DFT results

Task: estimate the r²SCAN result for the (112) face of Co3Rb2S4 in Ibam (terminated by half a plane of Co over RbS).
Answer: outer atoms move out from slab middle (Co) -0.42 Å